First-principles data

- Zn₄Ag₃ (I4/mmm): PET-OMAD-S (machine-learned potential) unit cell volume (14 atoms) 209.1 Å³
- GeSi₂O₆ (C222): PET-OMat-S (machine-learned potential) volume of the conventional unit cell (Z = 2) 268.0 Å³, volume per atom 14.89 Å³
- SiC (P3m1): Tersoff (force field) volume of the unit cell 103.6 Å³, number of formula units Z 5
- ScHf₂Ru₃ (P4/mmm): r2SCAN meta-GGA conventional cell volume (Z = 1) 100.1 Å³
- Pd₅ZnSe (P4/mmm): r2SCAN meta-GGA volume of the conventional unit cell 109.5 Å³, number of formula units Z 1
- MnFeAu₈Zn₆ (I4/mmm): r2SCAN meta-GGA unit cell volume (32 atoms) 503.5 Å³
- ordered Hf₀.₅Zr₀.₅N (P4/mmm): PET-OMAD-S (machine-learned potential) volume of the unit cell (4 atoms) 46.26 Å³, volume per atom 11.57 Å³
- ScTeBr (C2/m): BEEF-vdW volume of the unit cell 459.4 Å³, number of atoms in the cell 12, volume per atom 38.28 Å³
- MgBr₂ (R3̄m): revPBE+D3 cell volume V (hexagonal axes, 9 atoms) 242.4 Å³, volume per atom 26.93 Å³
- InBSb2 (P-4m2): DFT (PBEsol) unit-cell volume 101.6 Å³, number of formula units Z 1
- Ca₂NiPoO₆ (P2₁/c): r2SCAN+U conventional cell volume 246.2 Å³, number of formula units Z 2
- W₃MnB₄ (Pmm2): r2SCAN meta-GGA unit cell volume (8 atoms) 79.60 Å³
- RbNaF2 (P4/mmm): PET-MAD-S 1.6 (machine-learned potential) volume of the unit cell (4 atoms) 74.35 Å³
- YScInN₃ (Imm2): PET-OMat-S (machine-learned potential) conventional cell volume 157.6 Å³, number of formula units Z 2
- Co₄PtGa₅ (R3̄m): r2SCAN meta-GGA unit-cell volume (hexagonal axes, 60 atoms) 795.0 Å³, volume per atom 13.25 Å³
- LaRuSi₂ (P2₁/m): r2SCAN meta-GGA unit cell volume 153.0 Å³, number of atoms in the cell 8
- MgCu₂Se₂ (P3̄m1): DFT (PBEsol) unit cell volume (Z = 1) 86.87 Å³
- Eu₂Pt₂Cd (Immm): r2SCAN meta-GGA unit cell volume 235.3 Å³, number of formula units Z 2, volume per atom 23.53 Å³
- ordered GaP₀.₂₅Sb₀.₇₅ (P4̄m2): PET-OMat-S+D3(BJ) (machine-learned potential) unit cell volume 211.8 Å³, number of atoms in the cell 8, volume per atom 26.47 Å³
- NbV₂Al₃ (C2/m): r2SCAN+SOC unit cell volume 179.5 Å³, number of atoms in the cell 12
- TlCu₂O₄ (I4₁/a): r2SCAN+U+rVV10 cell volume V 302.4 Å³, number of formula units Z 4
- Li₂SnWS₆ (R3): DFT (PBE) unit cell volume (hexagonal axes, 30 atoms) 669.4 Å³, volume per atom 22.31 Å³
- SnGeO4 (Cmmm): DFT-LDA conventional cell volume 125.7 Å³, number of formula units Z 2, volume per atom 10.47 Å³
- Sr₂Al₃Ga₅S₁₄ (P1): r2SCAN+rVV10 conventional cell volume (24 atoms) 577.7 Å³, volume per atom 24.07 Å³
- AgBi₂PO₆ (P2/m): PBEsol+D3(BJ) conventional cell volume (Z = 1) 135.0 Å³, volume per atom 13.50 Å³
- In₆P₄SbAs (Pm): DFT (PBEsol) unit-cell volume (12 atoms) 327.2 Å³
- SnSi (F-43m): GFN1-xTB (tight binding) volume of the unit cell 219.6 Å³, number of formula units Z 4, volume per atom 27.45 Å³
- Ca₂Zn₃Al (P6₃/mmc): r2SCAN meta-GGA unit cell volume (Z = 2) 238.4 Å³
- Ta₂Al₃Si (Fmmm): r2SCAN+SOC unit cell volume (Z = 4) 481.8 Å³, volume per atom 20.07 Å³
- hexagonal InGaO₃: DFT (PBE) cell volume (Z = 2) 121.4 Å³
- GaVO₄ (I4̄): r2SCAN+rVV10 cell volume 215.9 Å³, number of atoms in the cell 12
- Co₃Si (P6₃/mmc): DFT-LDA unit cell volume 78.94 Å³, number of formula units Z 2